| formula | space group | system | method | computed band-gap energy [eV] |
|---|---|---|---|---|
| ZnPbAs₂ | I4̄2d | using the ZnGeAs₂ cell parameters | DFT-HSE06 | 0.37 |
| Sc₃TaN₄ | Cmmm | - | DFT-r2SCAN | 0.00 |